Calculations on conduction electrons in tetragonal lithium palladium fluoride (Li2PdF6) [P4_2/mnm, tetragonal] with HSE06 with spin–orbit coupling yield a peak τ-scaled power factor σS²/τ at room temperature of 46 ×10¹⁰ W/(m K² s), a peak τ-scaled power factor σS²/τ at 600 K of 50 ×10¹⁰ W/(m K² s) and a peak τ-scaled power factor σS²/τ at 900 K of 45 ×10¹⁰ W/(m K² s). With r2SCAN with spin–orbit coupling, we obtain for hole-type charge carriers in hexagonal SrHfSi3O9 [P-6c2, hexagonal] a peak τ-scaled power factor σS²/τ at room temperature of 13 ×10¹⁰ W/(m K² s), a peak τ-scaled power factor σS²/τ at 600 K of 23 ×10¹⁰ W/(m K² s) and a peak τ-scaled power factor σS²/τ at 900 K of 27 ×10¹⁰ W/(m K² s). With HSE06 with spin–orbit coupling, we obtain for holes in C2H6BiN9OS [P-1] a peak τ-scaled power factor σS²/τ at room temperature of 6.3 ×10¹⁰ W/(m K² s), a peak τ-scaled power factor σS²/τ at 600 K of 10 ×10¹⁰ W/(m K² s) and a peak τ-scaled power factor σS²/τ at 900 K of 11 ×10¹⁰ W/(m K² s). Calculations on conduction electrons in rhombohedral lithium yttrium sulfide (LiYS2) [R-3m, rhombohedral] with r2SCAN with spin–orbit coupling yield a peak τ-scaled power factor σS²/τ at room temperature of 12 ×10¹⁰ W/(m K² s), a peak τ-scaled power factor σS²/τ at 600 K of 32 ×10¹⁰ W/(m K² s) and a peak τ-scaled power factor σS²/τ at 900 K of 57 ×10¹⁰ W/(m K² s). Calculations on holes in Rb2SiS3 [C2/m] with HSE06 with spin–orbit coupling yield a peak τ-scaled power factor σS²/τ at room temperature of 6.7 ×10¹⁰ W/(m K² s), a peak τ-scaled power factor σS²/τ at 600 K of 8.2 ×10¹⁰ W/(m K² s) and a peak τ-scaled power factor σS²/τ at 900 K of 9.1 ×10¹⁰ W/(m K² s). Calculations on conduction electrons in rhombohedral Sb2TeSe2 [R-3m, rhombohedral] with HSE06 with spin–orbit coupling yield a maximum power factor per unit relaxation time (PF/τ) for Seebeck magnitudes ≥ 100 μV/K at room temperature of 9.1 ×10¹⁰ W/(m K² s) and a maximum power factor per unit relaxation time (PF/τ) for Seebeck magnitudes ≥ 100 μV/K at 600 K of 22 ×10¹⁰ W/(m K² s). Calculations on hole-type charge carriers in rhombohedral Ag3VSeS3 [R3m, rhombohedral] with HSE06 with spin–orbit coupling yield a maximum power factor per unit relaxation time (PF/τ) for Seebeck magnitudes ≥ 100 μV/K at room temperature of 15 ×10¹⁰ W/(m K² s). With r2SCAN with spin–orbit coupling, we obtain for conduction electrons in monoclinic Cu2ZrSeS2 [C2/m, monoclinic] (remark: The undoped crystal's own electrons and holes change the coefficient by 10 μV/K or more up to 10¹⁸ per cm³ at 600 K and up to 10¹⁹ at 900 K, and the second set's often at heavier doping and lower temperature too. Those values hang on the gap, and on giving electrons and holes the same relaxation time. r2SCAN usually makes a gap too narrow. HSE06 gives these bands a gap of 1.23 eV) a peak τ-scaled power factor σS²/τ at room temperature of 6.9 ×10¹⁰ W/(m K² s), a peak τ-scaled power factor σS²/τ at 600 K of 16 ×10¹⁰ W/(m K² s) and a peak τ-scaled power factor σS²/τ at 900 K of 21 ×10¹⁰ W/(m K² s). With HSE06 with spin–orbit coupling, we obtain for conduction electrons in tetragonal barium strontium hafnium oxide (Ba2SrHf2O7) [I4/mmm, tetragonal] a peak τ-scaled power factor σS²/τ at room temperature of 10 ×10¹⁰ W/(m K² s), a peak τ-scaled power factor σS²/τ at 600 K of 24 ×10¹⁰ W/(m K² s) and a peak τ-scaled power factor σS²/τ at 900 K of 38 ×10¹⁰ W/(m K² s). Calculations on hole-type charge carriers in monoclinic SrBiO2(NO3) [Cm, monoclinic] with r2SCAN with spin–orbit coupling yield a peak τ-scaled power factor σS²/τ at room temperature of 6.0 ×10¹⁰ W/(m K² s), a peak τ-scaled power factor σS²/τ at 600 K of 14 ×10¹⁰ W/(m K² s) and a peak τ-scaled power factor σS²/τ at 900 K of 20 ×10¹⁰ W/(m K² s). With r2SCAN with spin–orbit coupling, we obtain for electrons in Ba3SrCa2W2O12 [P1] a peak τ-scaled power factor σS²/τ at room temperature of 17 ×10¹⁰ W/(m K² s), a peak τ-scaled power factor σS²/τ at 600 K of 33 ×10¹⁰ W/(m K² s) and a peak τ-scaled power factor σS²/τ at 900 K of 38 ×10¹⁰ W/(m K² s). With HSE06 with spin–orbit coupling, we obtain for hole-type charge carriers in triclinic lead selenide (Pb2Se5) [P1, triclinic] a peak τ-scaled power factor σS²/τ at room temperature of 13 ×10¹⁰ W/(m K² s), a peak τ-scaled power factor σS²/τ at 600 K of 32 ×10¹⁰ W/(m K² s) and a peak τ-scaled power factor σS²/τ at 900 K of 49 ×10¹⁰ W/(m K² s). With HSE06 with spin–orbit coupling, we obtain for holes in LiSi [I41/a] a peak τ-scaled power factor σS²/τ at room temperature of 10 ×10¹⁰ W/(m K² s), a peak τ-scaled power factor σS²/τ at 600 K of 29 ×10¹⁰ W/(m K² s) and a peak τ-scaled power factor σS²/τ at 900 K of 55 ×10¹⁰ W/(m K² s). With HSE06 with spin–orbit coupling, we obtain for hole-type charge carriers in tetragonal calcium tin sulfide (Ca4SnS5) [I4, tetragonal] a peak τ-scaled power factor σS²/τ at room temperature of 39 ×10¹⁰ W/(m K² s), a peak τ-scaled power factor σS²/τ at 600 K of 58 ×10¹⁰ W/(m K² s) and a peak τ-scaled power factor σS²/τ at 900 K of 68 ×10¹⁰ W/(m K² s). Calculations on electrons in ZrGeF6 [P2/c] with r2SCAN with spin–orbit coupling (remark: The electrons are so heavy that they may hop rather than move in bands, which the calculation assumes) yield a peak τ-scaled power factor σS²/τ at room temperature of 7.6 ×10¹⁰ W/(m K² s), a peak τ-scaled power factor σS²/τ at 600 K of 7.3 ×10¹⁰ W/(m K² s) and a peak τ-scaled power factor σS²/τ at 900 K of 6.2 ×10¹⁰ W/(m K² s). With HSE06 with spin–orbit coupling, we obtain for conduction electrons in monoclinic barium copper fluoride (BaCu2F8) [C2, monoclinic] (remark: The electrons are so heavy that they may hop rather than move in bands, which the calculation assumes) a peak τ-scaled power factor σS²/τ at room temperature of 11 ×10¹⁰ W/(m K² s), a peak τ-scaled power factor σS²/τ at 600 K of 9.8 ×10¹⁰ W/(m K² s) and a peak τ-scaled power factor σS²/τ at 900 K of 7.9 ×10¹⁰ W/(m K² s). With r2SCAN with spin–orbit coupling, we obtain for hole-type charge carriers in orthorhombic barium fluoride [Pnma, orthorhombic] (remark: The holes are so heavy that they may hop rather than move in bands, which the calculation assumes) a peak τ-scaled power factor σS²/τ at room temperature of 13 ×10¹⁰ W/(m K² s), a peak τ-scaled power factor σS²/τ at 600 K of 16 ×10¹⁰ W/(m K² s) and a peak τ-scaled power factor σS²/τ at 900 K of 16 ×10¹⁰ W/(m K² s). With r2SCAN with spin–orbit coupling, we obtain for conduction electrons in monoclinic BaCl2·2H2O [P2_1/c, monoclinic] a peak τ-scaled power factor σS²/τ at room temperature of 2.7 ×10¹⁰ W/(m K² s), a peak τ-scaled power factor σS²/τ at 600 K of 7.2 ×10¹⁰ W/(m K² s) and a peak τ-scaled power factor σS²/τ at 900 K of 13 ×10¹⁰ W/(m K² s). With HSE06 with spin–orbit coupling, we obtain for hole-type charge carriers in rhombohedral indium aluminum oxide (InAlO3) [R-3, rhombohedral] a peak τ-scaled power factor σS²/τ at room temperature of 27 ×10¹⁰ W/(m K² s), a peak τ-scaled power factor σS²/τ at 600 K of 53 ×10¹⁰ W/(m K² s) and a peak τ-scaled power factor σS²/τ at 900 K of 64 ×10¹⁰ W/(m K² s). Calculations on hole-type charge carriers in rhombohedral CdAlSbS [R3m, rhombohedral] with HSE06 with spin–orbit coupling yield a maximum power factor per unit relaxation time (PF/τ) for Seebeck magnitudes ≥ 100 μV/K at 900 K of 18 ×10¹⁰ W/(m K² s). Calculations on conduction electrons in trigonal AlGeTe3 [P-31m, trigonal] with HSE06 with spin–orbit coupling yield a peak τ-scaled power factor σS²/τ at room temperature of 26 ×10¹⁰ W/(m K² s), a peak τ-scaled power factor σS²/τ at 600 K of 59 ×10¹⁰ W/(m K² s) and a peak τ-scaled power factor σS²/τ at 900 K of 86 ×10¹⁰ W/(m K² s). With HSE06 with spin–orbit coupling, we obtain for hole-type charge carriers in trigonal barium zirconium tin oxide (Ba3ZrSn2O9) [P-3m1, trigonal] a peak τ-scaled power factor σS²/τ at room temperature of 33 ×10¹⁰ W/(m K² s), a peak τ-scaled power factor σS²/τ at 600 K of 53 ×10¹⁰ W/(m K² s) and a peak τ-scaled power factor σS²/τ at 900 K of 63 ×10¹⁰ W/(m K² s). Calculations on electrons in Sc3GaO6 [Cmc21] with r2SCAN with spin–orbit coupling yield a peak τ-scaled power factor σS²/τ at room temperature of 23 ×10¹⁰ W/(m K² s), a peak τ-scaled power factor σS²/τ at 600 K of 29 ×10¹⁰ W/(m K² s) and a peak τ-scaled power factor σS²/τ at 900 K of 30 ×10¹⁰ W/(m K² s). Calculations on conduction electrons in claudetite (arsenic(III) oxide) [P2_1/c, monoclinic] with r2SCAN with spin–orbit coupling yield a peak τ-scaled power factor σS²/τ at room temperature of 7.9 ×10¹⁰ W/(m K² s), a peak τ-scaled power factor σS²/τ at 600 K of 18 ×10¹⁰ W/(m K² s) and a peak τ-scaled power factor σS²/τ at 900 K of 27 ×10¹⁰ W/(m K² s).